Calculated properties

Q: What does r2SCAN+U give for alpha-Co2P2O7 in P21/c?
A: The electrons per atom (filled shells, Co 3d) is 7.2, the band centre from the valence band top (filled shells, Co 3d) is -2.47 eV, the electrons per atom (filled shells, P 3p) is 1.1, the band centre from the valence band top (filled shells, P 3p) is -6.24 eV, the electrons per atom (filled shells, O 2p) is 5.1 and the band centre from the valence band top (filled shells, O 2p) is -3.85 eV.

Task: estimate the DFT (r2SCAN) result for SmAlO3 in Pnma (at 600 K).
Answer: lattice thermal conductivity 4.6 W/(m K), isotopically pure lattice thermal conductivity 4.6 W/(m K), lattice thermal conductivity in 100 nm grains 3.7 W/(m K), lattice thermal diffusivity 1.3 mm²/s, isochoric heat capacity 3.64 MJ/(m³ K) and heat capacity weighted anharmonic linewidth percent of frequency 4.2

Q: What does r2SCAN with HSE06 band edges give for V_Hf in Hf2ON2 in P1 (1a site at x = 0.53, y = 0.76, z = 0.72, growth conditions giving the lowest defect formation energy)?
A: The formation energy with Fermi level at valence band top (charge +4) is 3.23 eV, the formation energy with Fermi level at valence band top (charge +2) is 4.77 eV, the formation energy with Fermi level at valence band top (charge -3) is 11.70 eV and the formation energy with Fermi level at valence band top (charge -4) is 12.88 eV.

Task: estimate the DFT (r2SCAN) result for Cr3SiP in Cmcm.
Answer: density of states within about 0.2 eV of the Fermi level 0.949 states/eV per atom